Simulation summary

Compound	Functional	Interface energy E_int [J m-2]
AlGaAs2(001) contacted by Au2Ga	r2SCAN meta-GGA	0.46
ZnO(10-10) contacted by TiNi2Ga	r2SCAN meta-GGA	-0.09
Si(111) contacted by Pb	r2SCAN meta-GGA	0.622
TaS2 on diamond(111)	r2SCAN meta-GGA	3.62
Ta2Si on Si(111), with segregated Be	r2SCAN meta-GGA	1.44
Cu on GaSb(001)	r2SCAN meta-GGA	0.940
GaSb(001) contacted by Li	r2SCAN meta-GGA	-2.93
TiGa3 on β-Ga2O3(-201)	r2SCAN meta-GGA	0.59
NbPt2 on CdS(10-10)	r2SCAN meta-GGA	1.30
Ge(110) contacted by LaSn3	r2SCAN meta-GGA	0.36
diamond(001) contacted by Hf2Pd	r2SCAN meta-GGA	2.84
VP on ZnO(000-1)	r2SCAN meta-GGA	-0.72